First-principles data

CrNi2 [Cmcm, no. 63]; DFT-HSE06; volume of the unit cell 125.8 Å³; number of formula units Z 4; volume per atom 10.48 Å³
WMoRhPt [Pmmm]; MACE-MPA-0 (machine-learned potential); unit cell volume 60.73 Å³; number of formula units Z 1
K4Br3Cl [Pm-3m, no. 221]; PET-MAD-S 1.6 (machine-learned potential); unit cell volume 279.4 Å³; number of formula units Z 1; volume per atom 34.93 Å³
CdZn3SSe3 [P3m1, no. 156]; MACE-MPA-0 (machine-learned potential); unit cell volume 194.6 Å³; number of formula units Z 1; volume per atom 24.33 Å³
Al2SeS [R3m, no. 160]; SevenNet-0+D3(BJ) (machine-learned potential); unit cell volume (hexagonal axes) 272.9 Å³; number of atoms in the cell 12
PbFCl-type barium fluoride iodide; r²SCAN+rVV10; conventional cell volume (6 atoms) 170.9 Å³
Na6CSe [R-3m, no. 166]; PET-OMat-S (machine-learned potential); cell volume (hexagonal axes, Z = 3) 663.3 Å³
K3Rb3H4Cl2 [C2, no. 5]; DFT-HSE06; unit cell volume 691.3 Å³; number of formula units Z 2; volume per atom 28.81 Å³
NaScBi2O6 [R3, no. 146]; DFT-PBEsol; volume of the conventional unit cell (hexagonal axes) 421.5 Å³; number of atoms in the cell 30
In4AsSb3 [P-4m2, no. 115]; DFT-PBEsol; volume of the conventional unit cell 264.2 Å³; number of formula units Z 1
Sr2CdOsO6 [Fm-3m]; MACE-MPA-0 (machine-learned potential); unit cell volume (40 atoms) 575.3 Å³; volume per atom 14.38 Å³
La3MgAg4 [P4/mmm, no. 123]; DFT-r2SCAN; volume of the unit cell 202.6 Å³; number of atoms in the cell 8; volume per atom 25.32 Å³